crystal & symmetry & functional & result \\
\hline
rhombohedral Ir$_6$Ta$_7$ & R-3m & PBEsol & volume of the conventional unit cell (hexagonal axes, Z = 3) 631.2 Å³ \\
orthorhombic AuLaOS & Cmme & r²SCAN & volume of the conventional unit cell (Z = 4) 311.8 Å³ \\
tetragonal ordered InSb$_{0.5}$As$_{0.5}$ & P-4m2 & r²SCAN & volume of the conventional unit cell (4 atoms) 127.2 Å³ \\
orthorhombic Sn$_2$IrSr & Cmcm & r²SCAN & volume of the conventional unit cell (16 atoms) 389.6 Å³ \\
tetragonal Lu$_2$SrS$_2$H$_4$ & I4/mmm & r2SCAN+D3(BJ) & volume of the conventional unit cell (18 atoms) 257.7 Å³ \\
rhombohedral NiCo$_3$TaTi & R3m & PBEsol & volume of the conventional unit cell (hexagonal axes, Z = 3) 216.5 Å³ \\
monoclinic Al$_6$Se$_7$ & P2$_1$/m & SevenNet-0 (machine-learned potential) & volume of the conventional unit cell 556.8 Å³; number of atoms in the cell 26 \\
monoclinic AlGaSe$_3$ & Cc & PBEsol & volume of the conventional unit cell 491.6 Å³; number of atoms in the cell 20 \\
InAl2As2Bi & P3m1 & PET-OMat-S (machine-learned potential) & volume of the conventional unit cell 169.2 Å³; number of atoms in the cell 6; volume per atom 28.21 Å³ \\
zincblende mercury(II) telluride & - & BLYP & volume of the conventional unit cell 321.3 Å³; number of formula units Z 4 \\
KCuO2 & Cmcm & r²SCAN & volume of the conventional unit cell 276.2 Å³; number of atoms in the cell 16 \\
trigonal CoBaIO$_6$ & P312 & r2SCAN+U & volume of the conventional unit cell 129.2 Å³; number of formula units Z 1 \\